Calculated properties

r²SCAN run on Ca5PdIn4 (P4/mmm, #123) finished: modulus of elasticity in shear = 20.4 GPa, E = 52.7 GPa, transverse contraction ratio = 0.29, crystallographic density D_x = 4.75 g/cm3, bulk modulus = 41.6 GPa, A^U = 1.8
r²SCAN run on MgHfF6 (Fm-3m, #225) finished: modulus of elasticity in shear = 41 GPa, E = 105 GPa